DFT results

[r2SCAN+rVV10] Pb11In6SnTe12I6 (space group Cm, monoclinic): conventional cell volume (72 atoms) = 2477 Å³
[DFT (r2SCAN)] RbAg3O2 (rubidium silver oxide) (space group I-4m2, tetragonal): conventional cell volume = 272.9 Å³, number of formula units Z = 2, volume per atom = 22.74 Å³
[PET-OMat-S (machine-learned potential)] intermetallic CdSm2Y (space group P4mm, tetragonal): conventional cell volume (Z = 1) = 121.6 Å³
[DFT (PBEsol)] Ca3FeN3 (calcium iron nitride) (space group P6_3/m, hexagonal): conventional cell volume = 215.7 Å³, number of formula units Z = 2
[DFT (r2SCAN)] BeB2O4 (space group R-3, rhombohedral): conventional cell volume (hexagonal axes) = 893.3 Å³, number of formula units Z = 18
[r2SCAN+rVV10] LiZr2Rh2CuPbSn (space group R3m): conventional cell volume (hexagonal axes, Z = 3) = 405.1 Å³, volume per atom = 16.88 Å³
[MACE-MPA-0 (machine-learned potential)] ordered Mg0.6Cd0.4O (space group R-3m, rhombohedral): conventional cell volume (hexagonal axes, 30 atoms) = 335.6 Å³
[DFT (r2SCAN)] PbSn4Se5 (lead tin selenide) (space group C2/m, monoclinic): conventional cell volume (20 atoms) = 553.7 Å³
[r2SCAN+U] MgMn2V2O8 (magnesium manganese vanadium oxide) (space group Amm2, orthorhombic): conventional cell volume (Z = 2) = 323.2 Å³
[DFT (r2SCAN)] γ''-NbNi3 (space group I4/mmm): conventional cell volume (8 atoms) = 96.40 Å³
[PBE+U] Ho2Gd3Ga3 (space group P63/mcm): conventional cell volume = 425.8 Å³, number of formula units Z = 2
[DFT (r2SCAN)] intermetallic Ti2MoCu (space group P4/mmm, tetragonal): conventional cell volume = 60.28 Å³, number of formula units Z = 1
[SevenNet-0 (machine-learned potential)] LaCuP (lanthanum copper phosphide) (space group P6_3/mmc, hexagonal): conventional cell volume = 121.9 Å³, number of atoms in the cell = 6
[PBEsol+D3] Li4NF (space group I41/a): conventional cell volume (24 atoms) = 229.1 Å³
[DFT (r2SCAN)] GdAu2Si2 (space group I4/mmm): conventional cell volume = 185.4 Å³, number of atoms in the cell = 10
[DFT (PBEsol)] Ti3MnS6 (titanium manganese sulfide) (space group R-3, rhombohedral): conventional cell volume (hexagonal axes, Z = 3) = 486.6 Å³, volume per atom = 16.22 Å³
[DFT (PBEsol)] CdF2 (cadmium fluoride) (space group P4_2/mnm, tetragonal): conventional cell volume = 91.99 Å³, number of atoms in the cell = 6
[MS2] Ru3Ir (space group Pmm2): conventional cell volume = 54.24 Å³, number of atoms in the cell = 4, volume per atom = 13.56 Å³
[hybrid DFT (HSE06)] Mg2Ni2Ta2O9 (magnesium nickel tantalum oxide) (space group P-3c1, trigonal): conventional cell volume = 320.1 Å³, number of atoms in the cell = 30, volume per atom = 10.67 Å³
[DFT (r2SCAN)] Cd2Sc2O5 (cadmium scandium oxide) (space group Pmn2_1, orthorhombic): conventional cell volume = 234.2 Å³, number of formula units Z = 2, volume per atom = 13.01 Å³
[r2SCAN-L] Sr2SeH2 (space group I4/mmm, tetragonal): conventional cell volume = 200.9 Å³, number of atoms in the cell = 10, volume per atom = 20.09 Å³
[CHGNet 0.3.0 (machine-learned potential)] LiRhSi2O6 (space group R3, rhombohedral): conventional cell volume (hexagonal axes, Z = 3) = 258.3 Å³
[r2SCAN+rVV10] YMoSbO7 (space group P21/c): conventional cell volume (40 atoms) = 494.8 Å³
[hybrid DFT (HSE06)] Li13P4N10Br3 (space group Fm-3m, cubic): conventional cell volume (Z = 8) = 2729 Å³, volume per atom = 11.37 Å³